tetragonal SrAu4Ga4 [P4_2/nmc, #137]
functional: r2SCAN
resistivity–mean free path product along the worst axis: 22.9 ×10⁻¹⁶ Ω m²

monoclinic CaIrZnAl [C2/m, #12]
functional: r2SCAN
resistivity–mean free path product along the worst axis: 50.8 ×10⁻¹⁶ Ω m²

orthorhombic MgAu2Al3 [Pmc2_1, #26]
functional: r2SCAN
resistivity–mean free path product along the worst axis: 44.5 ×10⁻¹⁶ Ω m²

trigonal La3P2Se [P-3m1, #164]
functional: r2SCAN+rVV10
resistivity–mean free path product along the worst axis: 52.3 ×10⁻¹⁶ Ω m²

Sr2Rh2Sn [Fdd2]
functional: r2SCAN
resistivity–mean free path product along the worst axis: 47.6 ×10⁻¹⁶ Ω m²

orthorhombic La3Ru3Ga [Cmcm, #63]
functional: r2SCAN
resistivity–mean free path product along the worst axis: 33.7 ×10⁻¹⁶ Ω m²

trigonal BiNiTe [P3m1, #156]
functional: r2SCAN+rVV10
resistivity–mean free path product along the worst axis: 26.0 ×10⁻¹⁶ Ω m²

tetragonal BaMnAgAs2 [I-4m2, #119]
functional: r2SCAN
resistivity–mean free path product along the worst axis: 49.2 ×10⁻¹⁶ Ω m²
spin polarization P of the electric current: 100 %